DFT results

[r²SCAN] Y2PdSn4 [Amm2]: electrons per atom (filled shells, Y 4d) = 2.1, band centre from the Fermi level (filled shells, Y 4d) = -2.21 eV, electrons per atom (filled shells, Pd 4d) = 9.3, band centre from the Fermi level (filled shells, Pd 4d) = -3.68 eV, electrons per atom (filled shells, Sn 5s) = 1.4, band centre from the Fermi level (filled shells, Sn 5s) = -7.61 eV
[r²SCAN] ScTiCu4ZnAl [P4/mmm]: electrons per atom (filled shells, Sc 3d) = 2.2, band centre from the Fermi level (filled shells, Sc 3d) = -2.25 eV, electrons per atom (filled shells, Ti 3d) = 3.2, band centre from the Fermi level (filled shells, Ti 3d) = -1.88 eV, electrons per atom (filled shells, Cu 3d) = 9.7, band centre from the Fermi level (filled shells, Cu 3d) = -3.46 eV
[r²SCAN+rVV10] Mn2TeSe3 [P-3m1]: field gradient Vzz (Te) = 8.00 ×10²¹ V/m², field gradient's asymmetry (Te) = 0.00, field gradient Vzz (Se) = -2.46 ×10²¹ V/m², field gradient's asymmetry (Se) = 0.38
[HSE06] AgAlSiSe4 [I-4]: lattice constant a = 5.842 Å, lattice constant c = 10.23 Å, density = 4.554 g/cm³, mean distance to the nearest neighbour = 2.360 Å
[r²SCAN] Sc4Co3 [R-3m]: density = 5.057 g/cm³, mean distance to the nearest neighbour = 2.651 Å, lattice constant a = 4.354 Å, lattice constant c = 21.39 Å, mean distance from the Co site to its 8 nearest neighbours = 2.675 Å
[HSE06] Zn2SSe [P-4m2] (remark: without LO-TO splitting): top optical phonon = 317 cm⁻¹
[r²SCAN+rVV10] Sc2O [I41/amd]: ratio of the second-greatest to the greatest of the three principal plasma energies = 0.75, share of sunlight that a flat surface absorbs = 52 %, transmittance of daylight through a film 10 nm thick = 33 %, plasmonic quality −ε1/ε2 at 1064 nm = 0.08, reflectance at 1064 nm = 53 %, contrast of the reflectance between polarisations at 1064 nm = 3 points
[r²SCAN+rVV10] rubidium stannate (Rb2SnO3) [Cmcm]: density = 4.98 g/cm³, energy above competing phases = -42 meV/atom, cohesive energy = 4.10 eV/atom